{"compound": "HgZnSe2", "space_group": "R3m", "method": "DFT (r2SCAN)", "volume of the conventional unit cell (hexagonal axes) [Å³]": 312.3, "number of formula units Z": 3}
{"compound": "Mn8Ru6Si4Bi5", "space_group": "Cmmm, orthorhombic", "method": "DFT (r2SCAN)", "conventional cell volume (Z = 2) [Å³]": 806.4, "volume per atom [Å³]": 17.53}
{"compound": "HfSc3Mg2", "space_group": "P4/mmm, tetragonal", "method": "DFT (r2SCAN)", "unit cell volume [Å³]": 140.5, "number of formula units Z": 1}
{"compound": "Al3AgMg2", "space_group": "R-3m, rhombohedral", "method": "DFT (r2SCAN)", "unit-cell volume (hexagonal axes) [Å³]": 328.0, "number of atoms in the cell": 18}
{"compound": "cubic Na3SbSe4", "space_group": "I-43m", "method": "r2SCAN+rVV10", "volume of the conventional unit cell (16 atoms) [Å³]": 409.4}
{"compound": "calcium nitride", "space_group": "C2/m, monoclinic", "method": "DFT-PBEsol", "cell volume (Z = 6) [Å³]": 503.5}
{"compound": "perovskite cesium calcium chloride", "method": "DFT-PBEsol", "cell volume V [Å³]": 153.2, "number of formula units Z": 1, "volume per atom [Å³]": 30.65}
{"compound": "Ba2Mn2O5", "space_group": "Imma", "method": "DFT (r2SCAN)", "unit cell volume [Å³]": 527.0, "number of formula units Z": 4, "volume per atom [Å³]": 14.64}
{"compound": "CoTe2O5", "space_group": "Pnma, orthorhombic", "method": "r2SCAN+U", "unit-cell volume (Z = 8) [Å³]": 943.4}
{"compound": "GaAlTeS", "space_group": "P3m1", "method": "MACE-MPA-0+D3(BJ) (machine-learned potential)", "unit cell volume (4 atoms) [Å³]": 104.2, "volume per atom [Å³]": 26.04}
{"compound": "orthorhombic BaI2", "space_group": "Pnma", "method": "LAK", "volume of the unit cell [Å³]": 538.3, "number of formula units Z": 4}
{"compound": "FeO5S", "space_group": "P4/n, tetragonal", "method": "DFT (r2SCAN)", "unit-cell volume (Z = 2) [Å³]": 152.0}